Computed values

Calculations on the titanium nitride (001)/corundum-structured alumina(0001) interface with r2SCAN+rVV10 with HSE06 band edges yield an Ec − EF at the interface of 3.03 eV.